DFT results

Pb3MgSe2Te2 (R3m), (10-10)-plane biaxial strain: +1% by r2SCAN → ε_zz (z normal to the (10-10) plane) -0.861 %